r2SCAN meta-GGA gives orthorhombic Cr8B in Cmcm a unit cell volume (36 atoms) of 436.3 Å³ and a volume per atom of 12.12 Å³. PBEsol+D3(BJ) gives tetragonal SrCaTe2 in P4/mmm a unit cell volume of 130.1 Å³ and a number of formula units Z of 1. DFT-LDA gives Cd4ZnS5 in I-4m2 a unit cell volume (20 atoms) of 457.8 Å³. r2SCAN meta-GGA gives CsMnO4 in Pnma a unit cell volume of 459.6 Å³ and a number of atoms in the cell of 24.